Calculated properties

| Formula | Space group | Theory | Oxygen K-edge XANES linear dichroic signal [Mb] | E_CBM − E_peak for the first O K-edge XANES peak (BSE) [eV] |
|---|---|---|---|---|
| ZrO2 | Pca21 | BSE on r²SCAN | 1.19 | 0.7 |
| Rb2Ba(CO3)2 | R-3m, rhombohedral | BSE on r²SCAN | 5.74 | 2.7 |